Compound & Space group & Theory & Remark & Result \\
\hline
Cs4RbAt5 & Immm & r2SCAN+rVV10 & - & energy above hull 36 meV/atom; density 4.73 g/cm³; formation energy with spin-orbit coupling -1.449 eV/atom \\
AgBiTe2 & R-3m, rhombohedral & r2SCAN + spin-orbit coupling & The undoped crystal's own electrons and holes change the coefficient by 10 μV/K or more up to 10²⁰ per cm³ at 300 K, up to 10²⁰ at 600 K and up to 10²¹ at 900 K, and the second set's often at heavier doping and lower temperature too. Those values hang on the overlap, and on giving electrons and holes the same relaxation time. r2SCAN can close a real gap. HSE06 gives these bands a gap of 0.15 eV & undoped Seebeck coefficient (a, 300 K) 28 μV/K; undoped Seebeck coefficient (a, 600 K) 33 μV/K; undoped Seebeck coefficient (a, 900 K) 26 μV/K; undoped Seebeck coefficient (c, 300 K) 5 μV/K; undoped Seebeck coefficient (c, 600 K) 6 μV/K; undoped Seebeck coefficient (c, 900 K) 0 μV/K \\